According to r2SCAN0, SrMo2O4 (I4_1/amd) has a unit cell volume (Z = 4) of 367.7 Å³.
According to r2SCAN+U, Ge2O3 (P2_1/c) has a conventional cell volume (20 atoms) of 241.2 Å³ and a volume per atom of 12.06 Å³.
According to HSE06, Ba2SrTa2O8 (R-3m) has a unit cell volume (hexagonal axes, 39 atoms) of 670.0 Å³.
According to r²SCAN, Zr10NbW (P-1) has a volume of the unit cell (Z = 1) of 265.5 Å³.
At the r²SCAN level, Nb4GeB2As (P-6m2) shows a cell volume (Z = 1) of 119.3 Å³.
According to HSE06, Zn2Pt3O8 (P4332) has a unit-cell volume (Z = 4) of 610.5 Å³.
At the r2SCANh level, Sr16Ni15IrO48 (Cm) shows a volume of the unit cell (160 atoms) of 1930 Å³.
According to r2SCAN+rVV10, SrPb2Br6 (C2/m) has a unit-cell volume of 639.5 Å³ and a number of atoms in the cell of 18.